- germanium(IV) oxide (GeO2) (C2/m): DFT (r2SCAN) shortest Ge–O bond length 1.88 Å
- BaLaMg6 (Amm2): DFT (r2SCAN) distance between nearest magnesium atoms 3.10 Å, shortest La–Mg bond length 3.43 Å, shortest Ba–Mg bond length 3.54 Å
- La2Pd4AgSb3 (P-4m2): DFT (r2SCAN) shortest Pd–Sb bond length 2.57 Å, shortest Pd–Ag bond length 2.66 Å, shortest La–Pd bond length 3.45 Å
- IrPt2 (P-3m1): DFT (r2SCAN) shortest Ir–Pt bond length 2.73 Å
- La2Ru12Si7 (P-6): DFT (r2SCAN) shortest Ru–Si bond length 2.27 Å, shortest La–Si bond length 3.14 Å
- Nb3Mn2Fe (P4/mmm): DFT (r2SCAN) shortest Nb–Mn bond length 2.64 Å, shortest Nb–Fe bond length 2.66 Å
- Ba3Sn2P4 (C2/c): r²SCAN+rVV10 shortest Sn–P bond length 2.45 Å, shortest Ba–P bond length 3.16 Å
- LaMnCoC2 (I-4m2): DFT (r2SCAN) shortest Co–C bond length 1.97 Å, shortest Mn–C bond length 1.97 Å, shortest La–C bond length 2.96 Å
- LiMgPd2Al2 (P-3m1): DFT (r2SCAN) shortest Pd–Al bond length 2.58 Å, shortest Li–Mg bond length 2.65 Å
- mozartite CaMnSiO4(OH): r²SCAN+U shortest H–O bond length 1.03 Å, shortest Si–O bond length 1.63 Å, shortest Mn–O bond length 1.86 Å, shortest Ca–O bond length 2.30 Å
- BaAuIn2Sn (I4mm): DFT (r2SCAN) shortest Au–Sn bond length 2.75 Å, shortest Au–In bond length 2.80 Å, shortest Ba–Sn bond length 3.64 Å
- V9Mo (C2/m): DFT (r2SCAN) distance between nearest vanadium atoms 2.56 Å, shortest V–Mo bond length 2.58 Å
- La2Zn2Al (C2/m): DFT (r2SCAN) distance between nearest zinc atoms 2.54 Å, shortest Zn–Al bond length 2.59 Å, shortest La–Zn bond length 3.16 Å
- Sr6AgAu5 (Cmmm): DFT (r2SCAN) shortest Sr–Au bond length 3.27 Å, shortest Sr–Ag bond length 3.33 Å
- Ac6UO12 (R-3): DFT (r2SCAN) shortest U–O bond length 2.11 Å, shortest Ac–O bond length 2.45 Å
- TlFeS2 (C2/m): DFT (r2SCAN) shortest Fe–S bond length 2.22 Å, shortest Tl–S bond length 3.11 Å
- KMgTiCl6 (C2/c): r²SCAN+U+rVV10 shortest Ti–Cl bond length 2.43 Å, shortest Mg–Cl bond length 2.47 Å, shortest K–Cl bond length 3.07 Å
- SbSe6IF6 (P2/c): r²SCAN+rVV10 shortest Sb–F bond length 1.89 Å, distance between nearest selenium atoms 2.31 Å, shortest Se–I bond length 2.74 Å
- PuOsH5 (Cmcm): DFT (r2SCAN) shortest Os–H bond length 1.70 Å, shortest Pu–H bond length 2.34 Å
- CsNa2VO4 (I-42m): DFT (r2SCAN) shortest V–O bond length 1.72 Å, shortest Na–O bond length 2.38 Å, shortest Cs–O bond length 2.94 Å
- Ag2InGa3 (R-3m): DFT (r2SCAN) shortest Ag–Ga bond length 2.78 Å, shortest In–Ga bond length 2.88 Å
- Y2FeAl4Ge2 (I4/mmm): DFT (r2SCAN) shortest Fe–Al bond length 2.43 Å, shortest Al–Ge bond length 2.82 Å, shortest Y–Ge bond length 2.95 Å
- Na2LiUO4 (I4/mmm): r²SCAN+U shortest U–O bond length 2.00 Å, shortest Li–O bond length 2.26 Å, shortest Na–O bond length 2.33 Å
- KLiHfF6 (P-31c): DFT (r2SCAN) shortest Hf–F bond length 2.00 Å, shortest Li–F bond length 2.04 Å, shortest K–F bond length 2.67 Å
- Mo5Ge3C (P63/mcm): DFT (r2SCAN) shortest Mo–C bond length 2.14 Å, shortest Mo–Ge bond length 2.60 Å
- Ra2AsCl (R-3m): r²SCAN+rVV10 shortest Ra–As bond length 3.33 Å, shortest Ra–Cl bond length 3.47 Å
- Mo2Rh3Ir3 (Amm2): DFT (r2SCAN) distance between nearest iridium atoms 2.69 Å, shortest Mo–Rh bond length 2.69 Å
- NiRh4Zn (C2/m): DFT (r2SCAN) distance between nearest rhodium atoms 2.60 Å, shortest Ni–Rh bond length 2.64 Å, shortest Rh–Zn bond length 2.64 Å
- BaSn2S4 (Pnma): r²SCAN+rVV10 shortest Sn–S bond length 2.38 Å, shortest Ba–S bond length 3.11 Å
- LaMn3Rh4O12 (Im-3): r²SCAN+U shortest Mn–O bond length 1.92 Å, shortest Rh–O bond length 2.03 Å, shortest La–O bond length 2.69 Å
- Ti3Pt2Zn2 (Cmmm): DFT (r2SCAN) distance between nearest zinc atoms 2.39 Å, shortest Pt–Zn bond length 2.59 Å, distance between nearest titanium atoms 2.73 Å
- VRu4Si3 (P4/mmm): DFT (r2SCAN) shortest Ru–Si bond length 2.51 Å, shortest V–Ru bond length 2.56 Å